* Sr2Fe3O3Se2 (Pbam): r²SCAN square root of the per-axis mean-square displacement (MSD) of Sr at 0 K 0.042 Å, square root of the per-axis mean-square displacement (MSD) of Fe at 0 K 0.047 Å, square root of the per-axis mean-square displacement (MSD) of O at 0 K 0.061 Å, square root of the per-axis mean-square displacement (MSD) of Se at 0 K 0.041 Å
* monoclinic Ba2GeSb2 (C2/m, #12): r²SCAN+rVV10 Ba 5p orbital occupancy per atom 6.0, occupied Ba 5p band centre relative to EF -13.74 eV, Ge 4s orbital occupancy per atom 1.6, occupied Ge 4s band centre relative to EF -8.41 eV, Ge 4p orbital occupancy per atom 2.9, Sb 5s orbital occupancy per atom 1.7
* tetragonal Mn4Rh5Zn intermetallic (P4/mmm, #123): r²SCAN total magnetic moment per atom 0.00 μB/atom
* tetragonal Mo5Si3(101)/orthorhombic FeP2(010) interface: r²SCAN+rVV10 shortest interfacial contact distance 2.35 Å, interface dipole potential -0.722 eV
* α-strontium metasilicate (C2/c, #15): r²SCAN B/G ratio 1.80, longitudinal sound velocity 6.18 km s⁻¹, shear-wave speed cs 3.49 km s⁻¹, Debye velocity 3.89 km s⁻¹, Debye temp. 470 K, minimum phonon thermal conductivity 1.2 W/(m K)
* tetragonal NaCuAl2Se4 (sodium copper aluminum selenide) (I-4, #82): LC-ωPBE B0 57 GPa
* Tl4Zr3Te8 (P4132), temperature: 300: r²SCAN+rVV10 c-axis lattice thermal conductivity at 300 K from the Boltzmann transport equation with r2SCAN 0.42 W/(m K)
* orthorhombic NdNiGa2 intermetallic (Cmmm, #65): r²SCAN λ_dip (reflectance) 410 nm, R at the reflectance dip 36 %
* tetragonal Cu4MnS5 (copper manganese sulfide) (I-4, #82): r²SCAN (remark: metallic, and in good metals electrons carry most of the heat) B/G ratio 4.56, longitudinal sound velocity 4.85 km s⁻¹, shear-wave speed cs 2.00 km s⁻¹, Debye velocity 2.26 km s⁻¹, Debye temp. 258 K, minimum phonon thermal conductivity 0.72 W/(m K)
* monoclinic LiAgP2S6 (C2/c, #15): r²SCAN shifted to the HSE06 gap zero-frequency electronic refractive index 2.45, electronic dielectric constant 6.00, refractive index at 589 nm 2.62, double refraction at long wavelengths 0.084, optical birefringence at 589 nm 0.120, constringence 9.6
* V2Co3Pt (Cmmm): r²SCAN principal EFG component Vzz at the V site 1.47 ×10²¹ V/m², V quadrupolar asymmetry parameter ηQ 0.51, magnitude of e²qQ/h at the V site 1.85 MHz, highest zero-field quadrupole resonance frequency of the V nuclei 0.386 MHz
* rhombohedral Ni2(OH)3Cl (R-3m, #166): r²SCAN+U opposite-spin valence band edge below the VBM 1.08 eV, spin splitting between the conduction band edges 0.72 eV
* orthorhombic CaPd3Sn2 intermetallic (Pnma, #62): r²SCAN DOS at EF with SOC 0.41 per eV per atom
* orthorhombic Ti2Zn intermetallic (Cmcm, #63): r²SCAN ρ × λ (worst axis) 55.8 ×10⁻¹⁶ Ω m²
* tetragonal Nb5Ru10ZnB4 (niobium ruthenium zinc boride) (P4/m, #83): r²SCAN (remark: metallic, and in good metals electrons carry most of the heat) B/G ratio 1.91, longitudinal sound velocity 6.83 km s⁻¹, shear-wave speed cs 3.79 km s⁻¹, Debye velocity 4.22 km s⁻¹, Debye temp. 535 K, minimum phonon thermal conductivity 1.4 W/(m K)
* As in place of Si at the interface of TiN(111) on 4H-SiC(0001), 0.76×10¹⁴ per cm²: r²SCAN (remark: the reference site may not be converged; an idealized interface; this method failed its lab check on Si and Ge) ΔE_seg from 4H-SiC -0.46 eV